Calculations on La4RhIn12 in Im-3m with r²SCAN yield a phonon cutoff energy of 22 meV.
Calculations on hexagonal Mo5Si3 with r²SCAN yield a phonon cutoff energy of 58 meV.